DFT results

Formula  Space group  System  Functional  Remark  Result
monoclinic WCaSr2O6  -  negative charge carriers (e⁻)  HSE06 + SOC  -  maximum S²σ/τ at 300 K for abs(S) ≥ 100 μV/K 13 ×10¹⁰ W/(m K² s)
Sr2Sb  #139  negative charge carriers (e⁻)  r²SCAN + SOC  The undoped crystal's own electrons and holes change the coefficient by 10 μV/K or more up to 10²⁰ per cm³ at 300 K, up to 10²¹ at 600 K and up to 10²¹ at 900 K, and the second set's often at heavier doping and lower temperature too. Those values, of which some even have their sign reversed, hang on the overlap, and on giving electrons and holes the same relaxation time. r2SCAN can close a real gap  max. power factor/τ (T = 300 K) 2.7 ×10¹⁰ W/(m K² s); max. power factor/τ (T = 600 K) 4.3 ×10¹⁰ W/(m K² s); max. power factor/τ (T = 900 K) 9.2 ×10¹⁰ W/(m K² s)
NaLi3Si6  Pnma  holes  HSE06 + SOC  -  max. power factor/τ (T = 300 K) 3.6 ×10¹⁰ W/(m K² s); max. power factor/τ (T = 600 K) 9.0 ×10¹⁰ W/(m K² s)
Ca2NI  #194  positive charge carriers (holes)  HSE06 + SOC  -  max. power factor/τ (T = 900 K) 24 ×10¹⁰ W/(m K² s)
AlInF4  #15  positive charge carriers (holes)  r²SCAN + SOC  -  max. power factor/τ (T = 300 K) 9.7 ×10¹⁰ W/(m K² s); max. power factor/τ (T = 600 K) 18 ×10¹⁰ W/(m K² s); max. power factor/τ (T = 900 K) 25 ×10¹⁰ W/(m K² s)
NbMgLaSrO6  #82  negative charge carriers (e⁻)  r²SCAN + SOC  -  max. power factor/τ (T = 300 K) 20 ×10¹⁰ W/(m K² s); max. power factor/τ (T = 600 K) 37 ×10¹⁰ W/(m K² s); max. power factor/τ (T = 900 K) 42 ×10¹⁰ W/(m K² s)
ScBiSe3  #160  positive charge carriers (holes)  r²SCAN + SOC  The undoped crystal's own electrons and holes change the coefficient by 10 μV/K or more up to 10¹⁸ per cm³ at 600 K and up to 10¹⁹ at 900 K, and the second set's often at heavier doping and lower temperature too. Those values hang on the gap, and on giving electrons and holes the same relaxation time. r2SCAN usually makes a gap too narrow. HSE06 gives these bands a gap of 0.65 eV  max. power factor/τ (T = 300 K) 3.7 ×10¹⁰ W/(m K² s); max. power factor/τ (T = 600 K) 13 ×10¹⁰ W/(m K² s); max. power factor/τ (T = 900 K) 22 ×10¹⁰ W/(m K² s)
SrAl2P4O14  #2  negative charge carriers (e⁻)  r²SCAN + SOC  -  max. power factor/τ (T = 300 K) 3.3 ×10¹⁰ W/(m K² s); max. power factor/τ (T = 600 K) 8.7 ×10¹⁰ W/(m K² s); max. power factor/τ (T = 900 K) 15 ×10¹⁰ W/(m K² s)
SiAsTe3  #148  positive charge carriers (holes)  r²SCAN + SOC  The undoped crystal's own electrons and holes change the coefficient by 10 μV/K or more up to 10¹⁸ per cm³ at 600 K and up to 10¹⁹ at 900 K, and the second set's often at heavier doping and lower temperature too. Those values hang on the gap, and on giving electrons and holes the same relaxation time. r2SCAN usually makes a gap too narrow. HSE06 gives these bands a gap of 0.89 eV  max. power factor/τ (T = 300 K) 12 ×10¹⁰ W/(m K² s); max. power factor/τ (T = 600 K) 26 ×10¹⁰ W/(m K² s); max. power factor/τ (T = 900 K) 40 ×10¹⁰ W/(m K² s)
InLiSi2O6  #15  positive charge carriers (holes)  HSE06 + SOC  -  max. power factor/τ (T = 300 K) 11 ×10¹⁰ W/(m K² s); max. power factor/τ (T = 600 K) 17 ×10¹⁰ W/(m K² s); max. power factor/τ (T = 900 K) 19 ×10¹⁰ W/(m K² s)
alpha'-Sr2SiO4  -  negative charge carriers (e⁻)  HSE06 + SOC  -  max. power factor/τ (T = 600 K) 7.5 ×10¹⁰ W/(m K² s); max. power factor/τ (T = 900 K) 14 ×10¹⁰ W/(m K² s)
Ag2BaSe2  #164  negative charge carriers (e⁻)  r²SCAN + SOC  -  max. power factor/τ (T = 300 K) 1.6 ×10¹⁰ W/(m K² s); max. power factor/τ (T = 600 K) 4.2 ×10¹⁰ W/(m K² s); max. power factor/τ (T = 900 K) 7.5 ×10¹⁰ W/(m K² s)
HgMgSeS  #160  negative charge carriers (e⁻)  r²SCAN + SOC  The undoped crystal's own electrons and holes change the coefficient by 10 μV/K or more up to 10¹⁸ per cm³ at 900 K, and the second set's often at heavier doping and lower temperature too. Those values hang on the gap, and on giving electrons and holes the same relaxation time. r2SCAN usually makes a gap too narrow. HSE06 gives these bands a gap of 1.12 eV  max. power factor/τ (T = 300 K) 1.3 ×10¹⁰ W/(m K² s); max. power factor/τ (T = 600 K) 3.6 ×10¹⁰ W/(m K² s); max. power factor/τ (T = 900 K) 6.5 ×10¹⁰ W/(m K² s)
Ca2Ba2P2Se  #139  negative charge carriers (e⁻)  HSE06 + SOC  -  max. power factor/τ (T = 300 K) 3.3 ×10¹⁰ W/(m K² s); max. power factor/τ (T = 600 K) 9.0 ×10¹⁰ W/(m K² s); max. power factor/τ (T = 900 K) 15 ×10¹⁰ W/(m K² s)
3R-InSe  -  negative charge carriers (e⁻)  HSE06 + SOC  -  maximum S²σ/τ at 600 K for abs(S) ≥ 100 μV/K 3.9 ×10¹⁰ W/(m K² s); maximum S²σ/τ at 900 K for abs(S) ≥ 100 μV/K 7.9 ×10¹⁰ W/(m K² s)
AgRb2AsS4  #2  negative charge carriers (e⁻)  r²SCAN + SOC  -  maximum S²σ/τ at 300 K for abs(S) ≥ 100 μV/K 4.1 ×10¹⁰ W/(m K² s)